DFT results

compound; symmetry; case; functional; result
NiPd9In2; P4/mmm; -; r²SCAN; V/N 15.3 A^3/atom
413 MAX phase AlTi4N3; -; mobile electrons; HSE06 + SOC; "Seebeck coefficient (1e+18 cm⁻³ doping, 300 K) 4 μV K⁻¹; Seebeck coefficient (1e+19 cm⁻³ doping, 300 K) 4 μV K⁻¹; Seebeck coefficient (1e+20 cm⁻³ doping, 300 K) 2 μV K⁻¹; Seebeck coefficient (1e+21 cm⁻³ doping, 300 K) -31 μV K⁻¹"